Computed values

CuAu-ordered CuInS$_{2}$ in P$\bar{4}$m2 by DFT-HSE06 => cell volume V (4 atoms) 86.12 Å³, volume per atom 21.53 Å³
AsSbSeTe2 in Cm by DFT-PBEsol => cell volume V 555.2 Å³, number of atoms in the cell 20
Cd$_{3}$Zn$_{4}$O$_{7}$ in R3m by DFT-r2SCAN => cell volume V (hexagonal axes) 569.6 Å³, number of formula units Z 3
Na$_{2}$Sr(O$_{2}$)$_{2}$ in C2/m by DFT-HSE06 => cell volume V (Z = 2) 190.5 Å³